Calculated properties

HSE06 predicts that tetragonal Al2 As5 In3 (I-4m2) has a calculated direct gap E_g,dir of 1.171 eV.